{"formula": "MoZn12", "sg": "Im-3, no. 204", "xc": "HSE06", "remark": "doubtful: it includes the strain energy of another functional's geometry", "heat of formation [eV per atom]": 0.12}
{"formula": "AuGaSe2", "sg": "Cc, no. 9", "case": "at T = 300 K", "xc": "r²SCAN+rVV10", "size of cubic forces relative to harmonic forces in per cent for classical thermal motion": 20, "percentage of the inverse lifetime of heat-carrying phonons due to four-phonon collisions": 27, "percent of lattice heat conduction due to interband phonon tunneling": 7}
{"formula": "Cm(BF4)3", "sg": "P63/m", "xc": "r2SCAN", "theoretical electronic band gap Eg with SOC included [eV]": 4.02}
{"formula": "Ti2Ni9Pd", "sg": "P4/mmm, no. 123", "xc": "r2SCAN", "Re εr at 633 nm wavelength": -3.7, "absorptive part ε2 of the complex permittivity for 633 nm light": 32}
{"formula": "Ca2SiSe4", "sg": "P2_1/m, no. 11", "case": "in the Ca2SiS4 lattice", "xc": "r2SCAN", "harmonic average of the effective mass of holes over crystal directions [m₀]": 0.452}
{"formula": "Ca3Bi2O", "sg": "Cmcm", "xc": "r²SCAN+rVV10", "remark": "metallic, and in good metals electrons carry most of the heat", "Pugh's ratio B/G": 1.76, "longitudinal sound velocity [km s⁻¹]": 3.71, "shear-wave speed cs [km s⁻¹]": 2.11, "average sound speed v_avg [km s⁻¹]": 2.34, "Debye characteristic temperature [K]": 234, "minimum lattice thermal conductivity [W m⁻¹ K⁻¹]": 0.50}
{"formula": "ZnAl2Se3S", "sg": "P1, no. 1", "xc": "r2SCAN", "electronic part of the relative permittivity (εel)": 5.41, "vibrational part of the static dielectric constant": 2.71, "index of refraction (n)": 2.33, "birefringence δ": 0.015, "reflectivity below the band gap": 0.159, "electronic polarisability [Å³ per formula unit]": 23.2}
{"formula": "TaNbNi3", "sg": "P2_1/m, no. 11", "case": "SL with (m, n) = (2, 2)", "xc": "LDA", "density of states within about 0.4 eV of the Fermi energy [states/eV per atom]": 0.610}
{"formula": "non-crystalline HfO2-La2O3-SiO2-Al2O3 (16.3 mol% SiO2, 13.4 mol% La2O3 and 2.9 mol% Al2O3, balance HfO2)", "xc": "r²SCAN+rVV10", "remark": "a learned potential made the glass", "mass density ρm [g/cm3]": 7.36}
{"formula": "CePuH2Cl4", "sg": "P-6m2, no. 187", "xc": "r²SCAN+rVV10", "formation energy relative to the convex hull [meV per atom]": 22, "atomization energy per atom [eV per atom]": 4.23, "crystallographic density Dx [g/cm3]": 5.13, "E_form (SOC) [eV per atom]": -1.969}
{"formula": "GdScO2", "sg": "R-3m", "case": "at 12 GPa", "xc": "MGGAC", "maximum local spin moment [Bohr magnetons]": 6.785}
{"formula": "shandite Co3InSnS2", "xc": "r²SCAN shifted to the HSE06 gap", "theoretical offset of the absorption onset above the band gap [eV]": 0.12, "direct optical absorption onset E_onset at 10 μm⁻¹ [eV]": 0.96, "absorption coefficient at 589 nm from direct transitions [per μm]": 48, "η_max of an ideal 0.5 μm thick solar cell (direct transitions only) [%]": 21.2}
{"formula": "In2SnTe", "sg": "I-42d", "xc": "r²SCAN+rVV10", "electron effective mass m* [m₀]": 0.02}
{"formula": "Ca2AuSn", "sg": "Amm2, no. 38", "xc": "r2SCAN", "L* value": 74, "CIELAB a* (+ red, − green)": 6, "CIELAB yellow-blue coordinate b*": -2, "colour coordinate C* (CIELAB)": 6}
{"formula": "PrMnSi", "sg": "P4/nmm", "case": "(001) surface, ending in Pr over Si", "xc": "r2SCAN", "remark": "4f moments left out", "site-projected magnetic moment of the outermost Mn atoms [Bohr magnetons]": 3.57}
{"formula": "Mg3Cd4S4Se3", "sg": "P1, no. 1", "xc": "HSE06", "theoretical widest DOS gap near the Fermi level EF [eV]": 2.508, "theoretical HOMO-LUMO gap [eV]": 2.508}
{"formula": "In5AlGa2PAs7", "sg": "Pm, no. 6", "xc": "B3PW91", "theoretical Eg^dir [eV]": 1.030}
{"formula": "CoGa2GeO6", "sg": "C2/c, no. 15", "xc": "r²SCAN+U", "abs(CQ) for Ga [MHz]": 22.8, "highest ν_NQR(Ga) [MHz]": 12.3, "electric field gradient (EFG) Vzz at germanium nuclei [×10²¹ V/m²]": -7.32, "quadrupole asymmetry parameter for germanium": 0.09, "abs(CQ) for Ge [MHz]": 34.7, "highest ν_NQR(Ge) [MHz]": 5.78}
{"formula": "β-Ga2O3", "case": "Sb(i) migration, triply positive", "xc": "r2SCAN", "migration barrier along [0 1 0] [eV]": 0.97, "two-dimensional migration barrier ΔEm in the (1 0 0) plane (upper limit) [eV]": 1.78, "upper-bound migration barrier for 3D percolation [eV]": 1.98}
{"formula": "EuAmZrVO6", "sg": "Cm, no. 8", "xc": "r²SCAN+U", "Eu local moment [Bohr magnetons]": 6.48, "Am local moment [Bohr magnetons]": 5.77, "V local moment [Bohr magnetons]": 1.50}
{"formula": "YPd3Ga2", "sg": "P6/mmm, no. 191", "xc": "r2SCAN", "orbital-resolved DOS at EF for Y 4d (eV⁻¹ per Y atom)": 0.84, "orbital-resolved DOS at EF for Pd 4d (eV⁻¹ per Pd atom)": 0.28, "orbital-resolved DOS at EF for Ga 4s (eV⁻¹ per Ga atom)": 0.039, "orbital-resolved DOS at EF for Ga 4p (eV⁻¹ per Ga atom)": 0.44}
{"formula": "(101)-oriented chalcopyrite ZnGeP2 surface", "sg": "I-42d, no. 122", "case": "a half layer of P termination above Zn, P and Ge", "xc": "r2SCAN", "surface energy γ̄ (mean of top and bottom surfaces) [J/m²]": 1.01, "bulk CBM minus lowest unoccupied surface-state energy [eV]": 0.89, "mean surface stress (fxx + fyy)/2 (tension positive) [N/m]": 2.5}
{"formula": "K4Ge9O20", "sg": "I4_1/a, no. 88", "xc": "r2SCAN", "theoretical Eg [eV]": 4.01}
{"formula": "Mn2PaTaO8", "sg": "Imm2", "xc": "r²SCAN+U", "electron m* (∥ a) [m₀]": 0.68, "electron effective mass along b [m₀]": 9.4}
{"formula": "WZnAl2", "sg": "Fmmm", "xc": "HSE12s", "average volume per atom [A^3/atom]": 14.6}
{"formula": "GaCrO3", "sg": "C2/c, no. 15", "case": "at T = 300 K", "xc": "r²SCAN+U", "frequency ω at which the normalized cumulative κL reaches 50% [cm⁻¹]": 75, "frequency ω at which the normalized cumulative κL reaches 90% [cm⁻¹]": 192}
{"formula": "Cu2MgSiTe3S", "sg": "Cm", "case": "(11-1) surface, ending in half a plane of Mg over S, from the bulk band edges", "xc": "HSE06", "surface IP [eV]": 5.95}
{"formula": "YAu7Ga5", "sg": "Imm2, no. 44", "xc": "r2SCAN", "hyperbolic window width [eV]": 0.00, "average imaginary part of the interband relative permittivity (800–2500 nm)": 77}
{"formula": "(110)-oriented anti-Th3P4-type La4Bi3 surface", "case": "a half layer of La termination above Bi", "xc": "r²SCAN+rVV10", "change in distance of the outermost La atoms from the slab midplane on relaxation [Å]": -0.34}
{"formula": "KGdTe4", "sg": "P4/nbm, no. 125", "xc": "r2SCAN", "net magnetic moment μ [Bohr magnetons per atom]": 1.17}
{"formula": "TlAtCl4", "sg": "Fddd, no. 70", "xc": "r²SCAN with spin–orbit coupling", "valence-band spin-splitting energy [meV]": 0.00, "k-linear spin-splitting coefficient of the valence band [eV Å]": 0.00, "magnitude of the conduction-band spin splitting [meV]": 0.00, "conduction-band spin-splitting coefficient α [eV Å]": 0.00}
{"formula": "MnRuIrSn", "sg": "F-43m, no. 216", "case": "ruthenium-99 Mössbauer spectra", "xc": "r2SCAN", "Ru isomer shift δ (vs. Ru metal) [mm/s]": -0.67, "quadrupole coupling eQV_zz at the Ru site [mm/s]": 0.07, "electric field gradient (EFG) Vzz at ruthenium nuclei [×10²¹ V/m²]": 0.85, "quadrupole asymmetry parameter for ruthenium": 0.00}